First-principles data

formula, symmetry, functional, result
Mn₂CuTlCl₈, "P3̄, no. 147", HSE06 hybrid DFT, max abs(m) in Mn atomic spheres 4.20 μ_B; max abs(m) in Cu atomic spheres 0.76 μ_B; max abs(m) in Cl atomic spheres 0.10 μ_B
V₃NaK₂F₁₂, "R3̄, no. 148", HSE06 hybrid DFT, max abs(m) in V atomic spheres 1.51 μ_B
MnAgTlCl₄, "P2₁/m, no. 11", HSE06 hybrid DFT, max abs(m) in Mn atomic spheres 4.31 μ_B
Mn₃Sr₄O₈Cl₂, "I4/mmm, no. 139", HSE06 hybrid DFT, max abs(m) in Mn atomic spheres 3.22 μ_B